Calculated properties

RPBE run on tetragonal FeMnVTi (P4mm) finished: unit cell volume = 50.60 Å³, number of atoms in the cell = 4
r²SCAN+rVV10 run on rhombohedral NaN3 (R-3m) finished: unit cell volume (hexagonal axes) = 167.6 Å³, number of formula units Z = 3
HSE12s run on tetragonal MoW6Ta (P4/mmm) finished: unit cell volume = 127.5 Å³, number of formula units Z = 1
mBEEF run on cubic Cu3Ta (Fm-3m) finished: unit cell volume (Z = 4) = 204.8 Å³
r2SCAN run on trigonal V4Ba5O15 (P-3m1) finished: unit cell volume = 315.4 Å³, number of formula units Z = 1
r²SCAN+rVV10 run on orthorhombic BeCdSe2 (Pna2_1) finished: unit cell volume = 351.0 Å³, number of atoms in the cell = 16
PBEsol run on CaAg2S2 (P-3m1) finished: unit cell volume = 99.13 Å³, number of formula units Z = 1
r2SCAN run on rhombohedral AuPd8Y3 (R3m) finished: unit cell volume (hexagonal axes) = 653.4 Å³, number of atoms in the cell = 36